Simulation summary

Task: estimate the r2SCAN meta-GGA result for Sr2RhMnN in P4/mmm.
Answer: density of states within about 0.2 eV of the Fermi level 0.547 states/eV per atom, spin polarisation near the Fermi level -17.71 %, shear modulus (Hill average) 34.04 GPa, Young's modulus (Hill average) 86.35 GPa, elastic constant C11 102.4 GPa and elastic constant C12 11.11 GPa

Task: estimate the r²SCAN+U+rVV10 result for K3VBr6 in R-3c.
Answer: energy above hull 0.0 meV/atom and density 3.37 g/cm³

Q: What does r²SCAN+rVV10 shifted to the HSE06 gap give for Cs2MgI3Br in Immm?
A: The refractive index at long wavelengths is 1.85, the electronic permittivity is 3.42, the refractive index at 589 nm is 1.90, the birefringence at long wavelengths is 0.034, the birefringence at 589 nm is 0.042 and the Abbe number is 25.

Task: estimate the r2SCAN meta-GGA result for NbV6W5 in #71.
Answer: plasma frequency 6.74 eV, rms Fermi velocity 5.01 ×10⁵ m/s, resistivity times mean free path 6.08 ×10⁻¹⁶ Ω m², lowest plasma frequency 6.36 eV, highest plasma frequency 7.43 eV and resistivity times mean free path along best axis 5.11 ×10⁻¹⁶ Ω m²

Q: What does r2SCAN meta-GGA give for UPt in #63?
A: The nearest neighbours (U–Pt) is 2.89 Å.

Task: estimate the r2SCAN meta-GGA result for HfNbGe2 in #44.
Answer: density 8.957 g/cm³, mean distance to the nearest neighbour 2.698 Å, lattice constant a 3.042 Å, lattice constant b 3.875 Å, lattice constant c 13.11 Å and mean distance from the Nb site to its 6 nearest neighbours 2.712 Å

Task: estimate the HSE06 hybrid DFT result for CsCoMnCl6 in #5.
Answer: computed least direct gap 1.66 eV

Q: What does HSE06 hybrid DFT give for K4AuI2Cl in #10?
A: The computed band gap is 3.93 eV.

Task: estimate the vdW-DF2 result for H-phase Ti2AlN.
Answer: elastic constant C33 264 GPa, elastic constant C44 114 GPa and elastic constant C66 107 GPa

Task: estimate the HSE06 with spin–orbit coupling result for chalcopyrite CuInS2.
Answer: undoped conductivity over relaxation time (a, 900 K) 0.0051 ×10¹⁸ per Ω m s and undoped conductivity over relaxation time (c, 900 K) 0.0047 ×10¹⁸ per Ω m s

Q: What does r2SCAN meta-GGA give for the (0001) surface of InGe6Te8 in R-3 (remark: on (0001), O next to Ge, H to Te)?
A: The barrier to splitting adsorbed H2O in r2SCAN is 0.93 eV, the barrier to splitting gaseous H2O in r2SCAN is 0.71 eV, the energy of H2O's fragments side by side in r2SCAN is 0.61 eV and the transition-state energy for splitting H2O in r2SCAN is 0.714 eV.

Task: estimate the r2SCAN meta-GGA result for BaAgAuF6 in C2.
Answer: strongest Raman line 63 cm-1, strongest Raman line percent of area 32, strongest Raman line efficiency 100000 ×10⁻⁹ per cm per sr, total Raman efficiency 320000 ×10⁻⁹ per cm per sr and mean electronic permittivity 4.11

Task: estimate the r2SCAN meta-GGA result for ScMgHf in P4/nmm.
Answer: states at Fermi level with spin-orbit coupling 0.71 per eV per atom and cohesive energy with spin-orbit coupling 3.93 eV/atom

Task: estimate the PBE0 result for Mg on In's site next to a vacancy of In in bixbyite In2O3 in Ia-3.
Answer: binding energy (positive if they attract) (Mg_In(-1) + v_In(0) → Mg_In–v_In(-1)) 0.39 eV and binding energy (positive if they attract) (Mg_In(-1) + v_In(-2) → Mg_In–v_In(-3)) -0.23 eV

Q: What does r²SCAN with spin–orbit coupling give for NaGaCl3 in #14?
A: The r2SCAN gap with the coupling is 4.54 eV.

Task: estimate the r2SCAN meta-GGA result for Ta2Nb7 in #12 (+2% biaxial strain in the (100) plane) (remark: doubtful).
Answer: energy relative to the unstrained cell 4.869 meV/atom

Task: estimate the r²SCAN+rVV10 result for K2NaPaSe4 in #10.
Answer: field gradient Vzz (Na) 0.26 ×10²¹ V/m², field gradient's asymmetry (Na) 0.93, quadrupole coupling size (Na) 0.659 MHz, highest NQR line (Na) 0.374 MHz, field gradient Vzz (Pa) -24.8 ×10²¹ V/m² and field gradient's asymmetry (Pa) 0.91

Task: estimate the r2SCAN meta-GGA result for BaPt2Sn in Pmmn.
Answer: field gradient Vzz (Ba) -14.5 ×10²¹ V/m², field gradient's asymmetry (Ba) 0.15, quadrupole coupling size (Ba) 82.9 MHz, highest NQR line (Ba) 41.6 MHz, field gradient Vzz (Sn) 10.6 ×10²¹ V/m² and field gradient's asymmetry (Sn) 0.44

Q: What does r2SCAN meta-GGA give for CuGe2SiP4 in #121?
A: The plasma frequency is 3.78 eV, the rms Fermi velocity is 5.42 ×10⁵ m/s, the resistivity times mean free path is 19.5 ×10⁻¹⁶ Ω m², the lowest plasma frequency is 3.24 eV, the highest plasma frequency is 4.02 eV and the resistivity times mean free path along best axis is 17.3 ×10⁻¹⁶ Ω m².

Q: What does r2SCAN meta-GGA give for Y4Au3Ga in #25?
A: The states at the Fermi level is 0.69 per eV per atom.

Q: What does r²SCAN+rVV10 give for MgMn3Se4 in #31?
A: The isochoric specific heat at 298 K is 0.371 J/(g K).

Q: What does r²SCAN+U give for Ca2NbVO6 in #14?
A: The elastic constant (C11) is 282 GPa, the elastic constant (C12) is 135 GPa, the elastic constant (C13) is 103 GPa, the elastic constant (C22) is 300 GPa, the elastic constant (C23) is 103 GPa and the elastic constant (C33) is 333 GPa.

Task: estimate the r²SCAN with spin–orbit coupling result for CaNbO3 in #2.
Answer: valence spin splitting 0.00 meV, valence spin splitting coefficient α 0.00 eV Å, conduction spin splitting 0.00 meV and conduction spin splitting coefficient α 0.00 eV Å

Task: estimate the r²SCAN+U result for VO2 in #29.
Answer: mean Bader basin volume (V) 6.9 Å³ and mean Bader basin volume (O) 11.2 Å³